First-principles data

compound & symmetry & experimental value & method & remark & result \\
\hline
monoclinic trilead bis(orthophosphate) & - & refractive index = 1.9702 (single crystal, at 589 nm, in the basal plane) & r²SCAN+rVV10 shifted to the HSE06 gap & - & n(589 nm) at 31° from the a axis 2.05; RI at 589 nm (along b) 2.07; index of refraction at 589 nm for light polarized 19° from the c-axis 2.08 \\
IrYF$_{6}$ & R$\bar{3}$ & - & r2SCAN & doubtful: it relaxed to a cell whose proportions differ from the given one's by over 8% & lowest optical-branch frequency at the BZ center (negative for an imaginary mode) 116.8 cm-1 \\